DFT results

Compound & Functional & Remark & Hole barrier [eV] \\
\hline
Ta3Ca on top of a-SiO2 & r2SCAN with HSE06 band edges & a learned potential made the glass; doubtful & 6.138 \\
a-Mg0.6Ti0.4O1.4 on GaN & r2SCAN with hybrid band edges & a learned potential made the glass & 1.359 \\
largely disordered Y3Hf on top of a-HfO2, interfacial oxygen 4.5 nm⁻² & r2SCAN with HSE06 band edges & a learned potential made the glass; doubtful & 4.562 \\
Ru3In on amorphous SiO2 & r2SCAN with HSE06 band edges & a learned potential made the glass; doubtful & 5.045 \\